Computed values

Crystal; Space group; Functional; Result
Mo6C2H; P-31m; r2SCAN; "density 9.20 g/cm3; formation energy with respect to competing phases 77 meV/atom; cohesive energy 5.74 eV atom⁻¹; electronic DOS g(E_F) 0.54 per eV per atom"
Ga2 Ge1 Mg1 O6; R3; r2SCAN; "density 5.74 g/cm3; formation energy with respect to competing phases 34 meV/atom; cohesive energy 5.02 eV atom⁻¹"